Computed values

Crystal; Space group; Case; Functional; Defect formation energy at mid-gap [eV]
MgZn3Se4; P-43m; Mg on Zn's site, in the growth that favours it most; r²SCAN with HSE06 band edges; 0.02